Calculated properties

Y₃C₂ (P3̄m1); r2SCAN+rVV10, harmonic, at constant volume; constant-volume heat capacity at 298 K (r2SCAN, harmonic approximation): 107.0 J/(mol K)
Hf₂Co₃Ni₄ (C2/m), under biaxial strain of -0.8% in the (010) plane; PBEsol+DMFT; electronic specific heat coefficient: 50.967 mJ/(mol K²)
Sr₂RhAu (Amm2); r²SCAN; E_hull: 45 meV/atom; cohesive energy: 3.61 eV/atom; total density of states (TDOS) at EF: 0.26 per eV per atom; bare Sommerfeld coefficient: 2.44 mJ/(mol K²); crystallographic density Dx: 7.17 g/cc; heat of formation with spin-orbit effects included: -0.496 eV/atom
InSbTe₃ (R3m), element: Sb; PBEsol, harmonic; ω_upper/ω_lower for the first phonon band gap (PBEsol, 1 if none): 1; harmonic ZPVE at the GGA-PBEsol level: 16.5 meV/atom; harmonic lattice entropy at 298 K from PBEsol phonons: 244.0 J/(mol K); average Sb vibrational frequency (PBEsol): 91 cm-1; PBEsol average force constant of antimony: 69 N/m; Sb RMS thermal displacement per Cartesian direction at 0 K from PBEsol: 0.0439 angstrom
TiWMoCo5 (Amm2); PBEsol+DMFT; electronic specific heat coefficient: 31.928 mJ/(mol K²)
C₁₀H₁₆O₄S₂ (P1̄); r2SCAN+rVV10; vibrational entropy at 50 K: 42 J/(mol K); vibrational entropy at 100 K: 112 J/(mol K); vibrational entropy at 200 K: 227 J/(mol K); vibrational entropy at 298 K: 326 J/(mol K); vibrational entropy at 600 K: 589 J/(mol K); vibrational entropy at 1000 K: 867 J/(mol K)
LaSc₄Zn₅ (P4/mmm); r²SCAN; E_hull: 19 meV/atom; cohesive energy: 3.11 eV/atom; total density of states (TDOS) at EF: 0.82 per eV per atom; bare Sommerfeld coefficient: 19.3 mJ/(mol K²); crystallographic density Dx: 5.40 g/cc
Pt₃Te₈ (R3̄); r2SCAN+rVV10, harmonic; max. phonon freq. (r2SCAN): 164 cm-1; S_vib(298 K, r2SCAN): 484 J/(mol K); largest imaginary phonon frequency (r2SCAN, given as negative, 0 if none): 0 cm-1; RMS displacement of Te along one axis at 0 K (r2SCAN): 0.0382 angstrom; tellurium phonon band centre ωav (r2SCAN): 106 cm-1; mean force constant of Te (r2SCAN): 94 N/m
Ba₃CrN₃(0001) surface (P6₃/m), thickness t = 8.1 Å; PBEsol+DMFT; electronic specific heat coefficient: 11.795 mJ/(mol K²)
InNbS2 (P-6m2); r²SCAN; E_hull: 0.0 meV/atom; cohesive energy: 4.73 eV/atom; total density of states (TDOS) at EF: 0.38 per eV per atom; bare Sommerfeld coefficient: 3.56 mJ/(mol K²); crystallographic density Dx: 5.41 g/cc
TiNiSi₄ (R3̄m); r²SCAN; lowest zone-centre optic mode frequency (negative when imaginary): 154.9 cm-1; average linear CTE at 300 K: 8.498 ppm/°C; linear thermal expansion coefficient perpendicular to the c axis at 300 K: 7.960 ppm/°C; CTE ∥ c at 300 K: 9.572 ppm/°C; thermodynamic Grüneisen parameter γth at 300 K: 1.479; Cp (300 K): 129.36 J/(mol K)
Ta3Nb2W (Imma); r²SCAN; E_hull: 18 meV/atom; cohesive energy: 7.48 eV/atom; total density of states (TDOS) at EF: 1.10 per eV per atom; bare Sommerfeld coefficient: 15.60 mJ/(mol K²); crystallographic density Dx: 14.35 g/cc; heat of formation with spin-orbit effects included: -0.025 eV/atom